Simulation summary

1. PbTe2 (space group Pa-3): r²SCAN+rVV10 heat capacity at constant volume (50 K) 51.0 J/(mol K), heat capacity at constant volume (100 K) 66.3 J/(mol K), heat capacity at constant volume (200 K) 72.3 J/(mol K), heat capacity at constant volume (298 K) 73.8 J/(mol K), heat capacity at constant volume (600 K) 74.7 J/(mol K), heat capacity at constant volume (1000 K) 74.7 J/(mol K)
2. Ba₆Ca₂RuIr₃O₁₈ (space group Cm): r2SCAN phonon entropy Sph(50 K) 93 J/(mol K), phonon entropy Sph(100 K) 261 J/(mol K), phonon entropy Sph(200 K) 555 J/(mol K), phonon entropy Sph(298 K) 780 J/(mol K), phonon entropy Sph(600 K) 1248 J/(mol K), phonon entropy Sph(1000 K) 1617 J/(mol K)
3. Ce₄Sn₃Si (space group Pm): r2SCAN cohesive energy Ec 4.54 eV per atom, N(EF) 0.36 per eV per atom, unenhanced Sommerfeld coefficient γ 6.80 mJ/(mol K²), calculated density 6.65 g/cm³
4. Sc₅Co₂Al₄ (space group Pbam): r2SCAN convex hull distance ΔE_hull 10 meV per atom, cohesive energy Ec 4.46 eV per atom, N(EF) 0.46 per eV per atom, unenhanced Sommerfeld coefficient γ 11.9 mJ/(mol K²), calculated density 3.83 g/cm³
5. Ta₄WCr (space group P4/mmm): PBEsol+DMFT Sommerfeld coefficient γ 16.710 mJ/(mol K²)
6. Sr₂RuS₄ (space group I4/mmm), at 4 gigapascals: PBEsol+DMFT Sommerfeld coefficient γ 12.831 mJ/(mol K²)
7. V₂O₂(CN₂) (space group P-3m1): r2SCAN phonon entropy Sph(50 K) 2.8 J/(mol K), phonon entropy Sph(100 K) 16.8 J/(mol K), phonon entropy Sph(200 K) 59.5 J/(mol K), phonon entropy Sph(298 K) 100.8 J/(mol K), phonon entropy Sph(600 K) 195.3 J/(mol K), phonon entropy Sph(1000 K) 275.8 J/(mol K)
8. BeS (space group R3m): r2SCAN heat capacity at constant volume (50 K) 2.4 J/(mol K), heat capacity at constant volume (100 K) 10.8 J/(mol K), heat capacity at constant volume (200 K) 26.6 J/(mol K), heat capacity at constant volume (298 K) 36.0 J/(mol K), heat capacity at constant volume (600 K) 45.6 J/(mol K), heat capacity at constant volume (1000 K) 48.2 J/(mol K); vs observed: BeS (F-43m): heat capacity 34 J/(mol K) (298 K)